Computed values

| compound | symmetry | method | self-trapped electron level depth [eV] | E<sub>ST</sub> (electron) [eV] |
|---|---|---|---|---|
| Ca<sub>5</sub>ZnO<sub>6</sub> | C2/m, no. 12 | r2SCAN+rVV10 | 1.98 | 0.40 |